CuZrTaS5 [Cmc2_1, No. 36]
functional: r2SCAN+rVV10
total spin moment: 0.00 μB/formula unit

Ca2Eu2In3Ge4 [C2/m]
functional: PBE+U
total spin moment: 0.00 μB/formula unit

Ca4Zr3TaV8O32 [I-42m, No. 121]
functional: r2SCAN meta-GGA
total spin moment: 0.00 μB/formula unit

CuAlTe2 [Pmc2_1, No. 26]
functional: r2SCAN meta-GGA
total spin moment: 0.00 μB/formula unit